Calculated properties

| compound | space group | method | result |
|---|---|---|---|
| PdNi | R-3m, #166 | SevenNet-l3i5 (machine-learned potential) | unit cell volume (hexagonal axes) 80.55 Å³; number of formula units Z 3; volume per atom 13.42 Å³ |
| K3Y2ScSe6 | C2/m, #12 | r²SCAN+rVV10 | cell volume 662.6 Å³; number of atoms in the cell 24 |
| Ta6In3C4 | R3m, #160 | r2SCAN | volume of the unit cell (hexagonal axes, Z = 3) 597.1 Å³ |
| K2La2ZrSn3O12 | I4mm | PBE | cell volume 558.7 Å³; number of atoms in the cell 40 |